DFT results

Compound, Space group, System, Functional, Remark, Result
amorphous Ta0.78Y0.22Ox, -, -, r2SCAN+rVV10, a learned potential made the glass, density (d) 7.644 g/cm3; Young's modulus E 108 GPa; average cation coordination number 6.08; bond length averaged over all bonds 2.066 Å; formation energy relative to the pure elements -3.22 eV atom⁻¹
monoclinic HfO2, P21/c, Lu on Hf's site next to N on O's site, r2SCAN, -, metastable (0/-1) charge transition level above the VBM 1.11 eV; metastable (-1/-2) charge transition level above the VBM 1.18 eV
Sr2Ru2O7, No. 227, -, r2SCAN, -, principal EFG component V_zz at the Sr site -20.7 ×10²¹ V/m²; Sr-site field-gradient asymmetry parameter 0.14; magnitude of C_Q(Sr) 153 MHz; highest zero-field quadrupole resonance frequency of the Sr nuclei 25.4 MHz; principal EFG component V_zz at the Ru site -0.83 ×10²¹ V/m²; Ru-site field-gradient asymmetry parameter 0.70
Mg4PdAg3, No. 123, -, r2SCAN, -, intensity reflection coefficient at 450 nm 73 %; intensity reflection coefficient at 550 nm 69 %; intensity reflection coefficient at 633 nm 72 %; intensity reflection coefficient at 650 nm 73 %